PET-OMAD-S (machine-learned potential) predicts that Ti3CN2 (space group C2/c) has a cell volume of 227.1 Å³ and a number of formula units Z of 4.
hybrid DFT (HSE06) gives Cd4MgZnS6 (space group P1) a unit cell volume of 288.1 Å³ and a number of formula units Z of 1.